First-principles data

Within PBE, trigonal Ge1 Pb2 Sn1 (P3m1) is found to have a volume of the conventional unit cell of 144.1 Å³ and a number of formula units Z of 1. Within r2SCAN+D3(BJ), rhombohedral ordered InSbS1.5Se1.5 (R3m) is found to have a volume of the conventional unit cell (hexagonal axes, 30 atoms) of 744.8 Å³ and a volume per atom of 24.83 Å³. Within r2SCAN, tetragonal H2 Pt1 Ti2 (I4/mmm) is found to have a volume of the conventional unit cell (10 atoms) of 100.1 Å³. Hg3ZnS2Te2 (Amm2) was studied in PBE0, where its volume of the conventional unit cell (16 atoms) equals 458.8 Å³. tetragonal Cd1 Co1 Sn4 (I4/mcm) was studied in PBE, where its volume of the conventional unit cell (24 atoms) equals 552.5 Å³ and its volume per atom equals 23.02 Å³. Within MACE-MPA-0 (machine-learned potential), trigonal Al1 C2 Ti2 V1 (P3m1) is found to have a volume of the conventional unit cell of 145.2 Å³ and a number of atoms in the cell of 12. Within LDA, ZrTi3Si8 (C222) is found to have a volume of the conventional unit cell of 339.9 Å³, a number of formula units Z of 2 and a volume per atom of 14.16 Å³. Within r2SCAN, hexagonal O6 Rb8 Sn1 (P63cm) is found to have a volume of the conventional unit cell of 730.8 Å³ and a number of atoms in the cell of 30.